r2SCAN+rVV10 run on silver copper aluminum telluride (AgCuAl2Te4) in I-4, (102) surface plane, top layer Te, then AgCuAl2Te3, from the bulk band edges finished: surface ionization potential = 5.12 eV
DFT (r2SCAN) run on Y2CoNi intermetallic in Amm2 finished: Θ_CW = 525 K
r2SCAN+rVV10 run on TlSbP2S6 in P2_1 finished: energy above the convex hull = 0.0 meV per atom, cohesive energy of the solid = 3.46 eV atom⁻¹, calculated density = 3.98 g/cm^3, formation energy with SOC = -0.368 eV atom⁻¹
r2SCAN and r2SCAN+rVV10 run on ScSbSe3 in R3m (remark: signs depend on the cell's orientation) finished: linear EO (Pockels) coefficient r33 = 18.7 pm/V, linear EO (Pockels) coefficient r22 = -13.6 pm/V, linear EO (Pockels) coefficient r51 = -9.44 pm/V, linear EO (Pockels) coefficient r13 = -0.87 pm/V
hybrid DFT (HSE06) run on Ni6In in R-3 (remark: doubtful: the cell isn't fully relaxed) finished: formation enthalpy = -0.07 eV atom⁻¹
hybrid DFT (HSE06) run on cesium bromide (CsBr2) in I4/mmm finished: calculated minimum direct band gap = 2.61 eV, calculated energy gap including spin-orbit interaction = 2.55 eV
DFT (LDA) run on PdIn intermetallic in Pm-3m, (111) plane strained biaxially by -2% finished: near-Fermi-level density of states (DOS, window half-width ≈ 0.2 eV) = 0.332 states/eV per atom, average Fermi velocity = 10.46 10⁵ m/s, E(ε) − E(0) = 10.01 meV per atom, half-trace of the in-plane stress tensor (compression negative) = -4.931 GPa
DFT (r2SCAN) run on CaCu5-type Cu5Y finished: ε′(633 nm) = -8.7, optical dielectric constant (imaginary part, 633 nm) = 10